DFT results

At the r2SCAN+rVV10 level, Na3Mn4Te6 [No. 12] shows a Mn-3d N(EF) per eV per Mn atom of 0.17, a Te-5s N(EF) per eV per Te atom of 0.003 and a Te-5p N(EF) per eV per Te atom of 0.47.

At the r2SCAN meta-GGA level, La5Co19 [R-3m] shows a La-5d N(EF) per eV per La atom of 0.42, a La-4f N(EF) per eV per La atom of 0.11 and a Co-3d N(EF) per eV per Co atom of 1.00.

According to r2SCAN meta-GGA, URh6Pb [P4/mmm] has a U-6d N(EF) per eV per U atom of 0.23, a U-5f N(EF) per eV per U atom of 0.93, a Rh-4d N(EF) per eV per Rh atom of 0.71, a Pb-6s N(EF) per eV per Pb atom of 0.051 and a Pb-6p N(EF) per eV per Pb atom of 0.24.

At the r2SCAN meta-GGA level, BaSrAu2 [No. 38] shows a Ba-5d N(EF) per eV per Ba atom of 0.91, a Sr-4d N(EF) per eV per Sr atom of 0.68 and an Au-5d N(EF) per eV per Au atom of 0.039.

According to r2SCAN meta-GGA, FeCo14Zn [No. 38] has a Fe-3d N(EF) per eV per Fe atom of 0.38, a Co-3d N(EF) per eV per Co atom of 0.75 and a Zn-3d N(EF) per eV per Zn atom of 0.027.

At the r2SCAN meta-GGA level, NbV3W [No. 12] shows a Nb-4d N(EF) per eV per Nb atom of 0.84, a V-3d N(EF) per eV per V atom of 1.25 and a W-5d N(EF) per eV per W atom of 0.60.

At the r2SCAN meta-GGA level, La2Rh2Si [No. 15] shows a La-5d N(EF) per eV per La atom of 0.73, a La-4f N(EF) per eV per La atom of 0.081, a Rh-4d N(EF) per eV per Rh atom of 0.36 and a Si-3p N(EF) per eV per Si atom of 0.47.

At the r2SCAN meta-GGA level, PtAl2 [Pnma] shows a Pt-5d N(EF) per eV per Pt atom of 0.17 and an Al-3p N(EF) per eV per Al atom of 0.20.

At the r2SCAN meta-GGA level, Hf3Mo2Pd [No. 65] shows a Hf-5d N(EF) per eV per Hf atom of 0.62, a Mo-4d N(EF) per eV per Mo atom of 1.61 and a Pd-4d N(EF) per eV per Pd atom of 0.23.

At the r2SCAN meta-GGA level, BaMgAu4Ga2 [No. 166] shows a Ba-5d N(EF) per eV per Ba atom of 0.53, an Au-5d N(EF) per eV per Au atom of 0.090, a Ga-4s N(EF) per eV per Ga atom of 0.10 and a Ga-4p N(EF) per eV per Ga atom of 0.61.

According to r2SCAN meta-GGA, YVFe4 [No. 216] has an Y-4d N(EF) per eV per Y atom of 0.40, a V-3d N(EF) per eV per V atom of 0.92 and a Fe-3d N(EF) per eV per Fe atom of 0.58.

According to r2SCAN meta-GGA, SrNiSi [P21/c] has a Sr-4d N(EF) per eV per Sr atom of 0.27, a Ni-3d N(EF) per eV per Ni atom of 0.36 and a Si-3p N(EF) per eV per Si atom of 0.38.

According to r2SCAN meta-GGA, Ag4Zn [No. 166] has an Ag-4d N(EF) per eV per Ag atom of 0.035 and a Zn-3d N(EF) per eV per Zn atom of 0.005.

According to r2SCAN meta-GGA, Pd2Pt6Zn [No. 136] has a Pd-4d N(EF) per eV per Pd atom of 0.94, a Pt-5d N(EF) per eV per Pt atom of 0.95 and a Zn-3d N(EF) per eV per Zn atom of 0.007.

According to r2SCAN+rVV10, La2ZnSnBi3 [No. 115] has a La-5d N(EF) per eV per La atom of 0.31, a La-4f N(EF) per eV per La atom of 0.099, a Zn-3d N(EF) per eV per Zn atom of 0.009, a Sn-5s N(EF) per eV per Sn atom of 0.073, a Sn-5p N(EF) per eV per Sn atom of 0.58 and a Bi-6s N(EF) per eV per Bi atom of 0.011.

According to r2SCAN meta-GGA, SrPt3Rh4O12 [No. 204] has a Sr-4d N(EF) per eV per Sr atom of 0.040, a Pt-5d N(EF) per eV per Pt atom of 0.43, a Rh-4d N(EF) per eV per Rh atom of 0.41 and an O-2p N(EF) per eV per O atom of 0.19.